Simulation summary

* MgPt6Ag in Fm-3m: SG4 volume 15.1 Å³/atom
* B2NP in P-4m2, +1% uniaxial strain along [001]: r2SCAN lattice constant a 2.896 Å, lattice constant c 4.177 Å, density 3.156 g/cm³, mean distance to the nearest neighbour 1.741 Å, shortest distance from B to its first shell of neighbours 1.690 Å, longest distance from B to its first shell of neighbours 1.892 Å
* KLiS in P4/nmm: r2SCAN density 2.01 g/cm³, energy above competing phases -41 meV/atom, cohesive energy 3.22 eV/atom
* RbKLi2Se2 in P4mm, +1.5% biaxial strain in the (110) plane: r2SCAN static dielectric constant 8.4
* Cs2K2Cd4AsP3 in Cm: r2SCAN formation energy -0.48 eV/atom
* Rb2Cd3Cl8 in C2/m: r2SCAN+rVV10 distance to the next valence band 0.07 eV
* Ag4Ga2Al in P-1: r2SCAN mean Bader basin volume (Ag) 18.1 Å³, mean Bader basin volume (Ga) 16.3 Å³, mean Bader basin volume (Al) 12.3 Å³
* ZnAl2SiN4 in I-42m: r2SCAN volume 10.3 Å³/atom